Calculated properties

BaSrW2O8 in I-4m2 / r²SCAN / strongest IR peak position 827 cm-1 / maximum IR mode intensity 2562 km/mol / IR intensity summed over all modes 6198 km/mol / maximum polar LO phonon wavenumber 919 cm-1
Cr in Im-3m, -1% biaxial strain in the (001) plane / OFR2 / electronic density of states near the Fermi level (within about 0.2 eV) 0.649 states/eV per atom / Fermi-surface average of v<sub>F</sub> 5.529 10⁵ m/s / energy relative to the unstrained structure 4.313 meV/atom / mean in-plane stress σ<sub>∥</sub> (positive = tensile) -6.331 GPa
Y<sub>3</sub>NiAl<sub>3</sub>Sn<sub>2</sub> in #189 / r²SCAN / E<sub>form</sub> -0.68 eV atom⁻¹
Cu2SnTe3 in Imm2, at 300 K / r2SCAN+rVV10 / phonon thermal conductivity along the a axis 9.0 W/m·K / lattice thermal conductivity κ<sub>l</sub> in the b direction 8.1 W/m·K / κ<sub>lat</sub> (c axis) 7.9 W/m·K; vs experiment: Cu2SnTe3 (phase not stated): thermal conductivity = 14.4 W/(m K) (polycrystal, 298 K), thermal conductivity = 14.4 W/(m K) (sample with excess Te)
Li<sub>2</sub>MgPd<sub>2</sub>In<sub>2</sub> in #166 / r²SCAN / volume-normalised absorption cross-section of a small spherical particle in water over 400–700 nm 34 μm²/μm³ / volume-normalised absorption cross-section of a small spherical particle in water over 700–1350 nm 3.8 μm²/μm³
MgHfRhIn in #99, (101) slab, Rh-terminated, with Hf beneath / r²SCAN / work function Φ 3.92 eV
C<sub>11</sub>H<sub>6</sub>Cl<sub>2</sub>FN in #2 / r2SCAN+rVV10 shifted to the HSE06 gap / refractive index n at 10° from [100] (λ = 589 nm) 1.61 / refractive index at 589 nm approximately along c* 1.96 / principal refractive index at 589 nm (11° from b) 2.08
TiNiPd<sub>2</sub> in #123, (212) slab, non-spin-polarized / r²SCAN / E<sub>surf</sub> 2.08 J/m2